Simulation summary

| Crystal | Functional | Remark | Result |
|---|---|---|---|
| amorphous As43Ge27Te30 | r²SCAN+rVV10 | a learned potential made the glass | harmonic heat capacity at 500 K 0.272 J/g·K; harmonic heat capacity at 600 K 0.274 J/g·K |
| amorphous As50In10Ge8Se32 | r²SCAN+rVV10 | a learned potential made the glass | harmonic heat capacity at 100 K 0.215 J/g·K; harmonic heat capacity at 150 K 0.259 J/g·K; harmonic heat capacity at 200 K 0.279 J/g·K; harmonic heat capacity at 250 K 0.290 J/g·K; harmonic heat capacity at room temperature 0.296 J/g·K; harmonic heat capacity at 400 K 0.303 J/g·K |
| amorphous 67.5SnO2-32.5Ga2O3 (mol%) | r²SCAN+rVV10 | a learned potential made the glass | harmonic heat capacity at 500 K 0.496 J/g·K; harmonic heat capacity at 600 K 0.514 J/g·K |
| amorphous Ga17Te77Se6 | r²SCAN+rVV10 | a learned potential made the glass | harmonic heat capacity at 100 K 0.175 J/g·K; harmonic heat capacity at 150 K 0.196 J/g·K; harmonic heat capacity at 200 K 0.204 J/g·K; harmonic heat capacity at 250 K 0.209 J/g·K; harmonic heat capacity at room temperature 0.211 J/g·K; harmonic heat capacity at 400 K 0.214 J/g·K |
| amorphous Si5B15C80 (ρ = 2.995 g/cm³) | r²SCAN+rVV10 | a learned potential made the glass | harmonic heat capacity at 100 K 0.0853 J/g·K; harmonic heat capacity at 150 K 0.218 J/g·K; harmonic heat capacity at 200 K 0.384 J/g·K; harmonic heat capacity at 250 K 0.562 J/g·K; harmonic heat capacity at room temperature 0.735 J/g·K; harmonic heat capacity at 400 K 1.03 J/g·K |
| amorphous Si46C25N19H10 (ρ = 2.580 g/cm³) | r²SCAN+rVV10 | a learned potential made the glass | harmonic heat capacity at 100 K 0.180 J/g·K; harmonic heat capacity at 150 K 0.352 J/g·K; harmonic heat capacity at 200 K 0.513 J/g·K; harmonic heat capacity at 250 K 0.653 J/g·K; harmonic heat capacity at room temperature 0.767 J/g·K; harmonic heat capacity at 400 K 0.933 J/g·K |
| amorphous 82.4SiO2-17.6P2O5 (mol%) | r²SCAN+rVV10 | a learned potential made the glass | harmonic heat capacity at 100 K 0.264 J/g·K; harmonic heat capacity at 150 K 0.411 J/g·K; harmonic heat capacity at 200 K 0.536 J/g·K; harmonic heat capacity at 250 K 0.641 J/g·K; harmonic heat capacity at room temperature 0.730 J/g·K; harmonic heat capacity at 400 K 0.867 J/g·K |
| amorphous Si70La13Zr10P7 oxide | r²SCAN+rVV10 | a learned potential made the glass | harmonic heat capacity at 100 K 0.228 J/g·K; harmonic heat capacity at 150 K 0.344 J/g·K; harmonic heat capacity at 200 K 0.438 J/g·K; harmonic heat capacity at 250 K 0.515 J/g·K; harmonic heat capacity at room temperature 0.580 J/g·K; harmonic heat capacity at 400 K 0.676 J/g·K |
| amorphous As31Ag11S58 | r²SCAN+rVV10 | a learned potential made the glass | harmonic heat capacity at 500 K 0.449 J/g·K; harmonic heat capacity at 600 K 0.454 J/g·K |
| amorphous Ge36P7Se51S6 | r²SCAN+rVV10 | a learned potential made the glass | harmonic heat capacity at 500 K 0.345 J/g·K; harmonic heat capacity at 600 K 0.347 J/g·K |
| Ni50B38Ta12 glass | r²SCAN | a learned potential made the glass | harmonic heat capacity at 500 K 0.414 J/g·K; harmonic heat capacity at 600 K 0.424 J/g·K |
| Co63Ni23Nb14 glass | r²SCAN | a learned potential made the glass | harmonic heat capacity at 100 K 0.224 J/g·K; harmonic heat capacity at 150 K 0.297 J/g·K; harmonic heat capacity at 200 K 0.333 J/g·K; harmonic heat capacity at 250 K 0.352 J/g·K; harmonic heat capacity at room temperature 0.363 J/g·K; harmonic heat capacity at 400 K 0.375 J/g·K |
| amorphous Zr0.76Si0.24O1.172N0.552 | r²SCAN+rVV10 | a learned potential made the glass | harmonic heat capacity at 100 K 0.174 J/g·K; harmonic heat capacity at 150 K 0.278 J/g·K; harmonic heat capacity at 200 K 0.360 J/g·K; harmonic heat capacity at 250 K 0.424 J/g·K; harmonic heat capacity at room temperature 0.472 J/g·K; harmonic heat capacity at 400 K 0.536 J/g·K |
| amorphous As33Se67 | r²SCAN+rVV10 | a learned potential made the glass | harmonic heat capacity at 100 K 0.227 J/g·K; harmonic heat capacity at 150 K 0.268 J/g·K; harmonic heat capacity at 200 K 0.289 J/g·K; harmonic heat capacity at 250 K 0.299 J/g·K; harmonic heat capacity at room temperature 0.306 J/g·K; harmonic heat capacity at 400 K 0.312 J/g·K |
| amorphous 71.6In2O3-11.9Ga2O3-16.5HfO2 (mol%) | r²SCAN+rVV10 | a learned potential made the glass | harmonic heat capacity at 500 K 0.414 J/g·K; harmonic heat capacity at 600 K 0.426 J/g·K |
| amorphous 42.9La2O3-57.1HfO2 (mol%) | r²SCAN+rVV10 | a learned potential made the glass | harmonic heat capacity at 100 K 0.147 J/g·K; harmonic heat capacity at 150 K 0.208 J/g·K; harmonic heat capacity at 200 K 0.252 J/g·K; harmonic heat capacity at 250 K 0.282 J/g·K; harmonic heat capacity at room temperature 0.302 J/g·K; harmonic heat capacity at 400 K 0.328 J/g·K |
| amorphous As23Ge11Se66 | r²SCAN+rVV10 | a learned potential made the glass | harmonic heat capacity at 500 K 0.316 J/g·K; harmonic heat capacity at 600 K 0.318 J/g·K |
| amorphous Ge37Se49Te14 | r²SCAN+rVV10 | a learned potential made the glass | harmonic heat capacity at 100 K 0.208 J/g·K; harmonic heat capacity at 150 K 0.248 J/g·K; harmonic heat capacity at 200 K 0.267 J/g·K; harmonic heat capacity at 250 K 0.278 J/g·K; harmonic heat capacity at room temperature 0.284 J/g·K; harmonic heat capacity at 400 K 0.290 J/g·K |
| amorphous 58SiO2-33CaO-9ZrO2 (mol%) | r²SCAN+rVV10 | a learned potential made the glass | harmonic heat capacity at 100 K 0.270 J/g·K; harmonic heat capacity at 150 K 0.414 J/g·K; harmonic heat capacity at 200 K 0.526 J/g·K; harmonic heat capacity at 250 K 0.615 J/g·K; harmonic heat capacity at room temperature 0.686 J/g·K; harmonic heat capacity at 400 K 0.789 J/g·K |
| amorphous Si58C42 at 2.481 g/cm³ | r²SCAN+rVV10 | a learned potential made the glass | harmonic heat capacity at 100 K 0.198 J/g·K; harmonic heat capacity at 150 K 0.377 J/g·K; harmonic heat capacity at 200 K 0.534 J/g·K; harmonic heat capacity at 250 K 0.662 J/g·K; harmonic heat capacity at room temperature 0.762 J/g·K; harmonic heat capacity at 400 K 0.898 J/g·K |
| amorphous 32.6Ga2O3-39.4SnO2-18.9In2O3-9.1WO3 (mol%) | r²SCAN+rVV10 | a learned potential made the glass | harmonic heat capacity at 500 K 0.470 J/g·K; harmonic heat capacity at 600 K 0.487 J/g·K |
| amorphous 34.2Al2O3-65.8TiO2 (mol%) | r²SCAN+rVV10 | a learned potential made the glass | harmonic heat capacity at 500 K 0.898 J/g·K; harmonic heat capacity at 600 K 0.939 J/g·K |
| amorphous Ni81Zr19 | r²SCAN | a learned potential made the glass | harmonic heat capacity at 100 K 0.229 J/g·K; harmonic heat capacity at 150 K 0.297 J/g·K; harmonic heat capacity at 200 K 0.330 J/g·K; harmonic heat capacity at 250 K 0.348 J/g·K; harmonic heat capacity at room temperature 0.358 J/g·K; harmonic heat capacity at 400 K 0.369 J/g·K |
| amorphous 77.3SnO2·17.8In2O3·4.9Ga2O3 | r²SCAN+rVV10 | a learned potential made the glass | harmonic heat capacity at 100 K 0.158 J/g·K; harmonic heat capacity at 150 K 0.235 J/g·K; harmonic heat capacity at 200 K 0.296 J/g·K; harmonic heat capacity at 250 K 0.341 J/g·K; harmonic heat capacity at room temperature 0.374 J/g·K; harmonic heat capacity at 400 K 0.416 J/g·K |
| amorphous 64.6TiO2-31.2HfO2-4.2Ta2O5 (mol%) | r²SCAN+rVV10 | a learned potential made the glass | harmonic heat capacity at 500 K 0.513 J/g·K; harmonic heat capacity at 600 K 0.532 J/g·K |
| amorphous Ge44As26Se20Te10 | r²SCAN+rVV10 | a learned potential made the glass | harmonic heat capacity at 100 K 0.214 J/g·K; harmonic heat capacity at 150 K 0.258 J/g·K; harmonic heat capacity at 200 K 0.279 J/g·K; harmonic heat capacity at 250 K 0.290 J/g·K; harmonic heat capacity at room temperature 0.296 J/g·K; harmonic heat capacity at 400 K 0.303 J/g·K |
| amorphous Si49Al34Ca17 oxide | r²SCAN+rVV10 | a learned potential made the glass | harmonic heat capacity at 100 K 0.270 J/g·K; harmonic heat capacity at 150 K 0.426 J/g·K; harmonic heat capacity at 200 K 0.555 J/g·K; harmonic heat capacity at 250 K 0.660 J/g·K; harmonic heat capacity at room temperature 0.747 J/g·K; harmonic heat capacity at 400 K 0.874 J/g·K |
| amorphous Ge9As5In5Se81 | r²SCAN+rVV10 | a learned potential made the glass | harmonic heat capacity at 500 K 0.306 J/g·K; harmonic heat capacity at 600 K 0.308 J/g·K |
| amorphous 35.8La2O3-30.8Al2O3-33.3HfO2 (mol%) | r²SCAN+rVV10 | a learned potential made the glass | harmonic heat capacity at 100 K 0.164 J/g·K; harmonic heat capacity at 150 K 0.240 J/g·K; harmonic heat capacity at 200 K 0.298 J/g·K; harmonic heat capacity at 250 K 0.342 J/g·K; harmonic heat capacity at room temperature 0.374 J/g·K; harmonic heat capacity at 400 K 0.416 J/g·K |
| amorphous 42.9Ta2O5-45.7ZrO2-11.4BaO (mol%) | r²SCAN+rVV10 | a learned potential made the glass | harmonic heat capacity at 100 K 0.139 J/g·K; harmonic heat capacity at 150 K 0.206 J/g·K; harmonic heat capacity at 200 K 0.258 J/g·K; harmonic heat capacity at 250 K 0.297 J/g·K; harmonic heat capacity at room temperature 0.326 J/g·K; harmonic heat capacity at 400 K 0.364 J/g·K |
| amorphous 76.5TiO2-14.8Nb2O5-8.6La2O3 (mol%) | r²SCAN+rVV10 | a learned potential made the glass | harmonic heat capacity at 500 K 0.645 J/g·K; harmonic heat capacity at 600 K 0.668 J/g·K |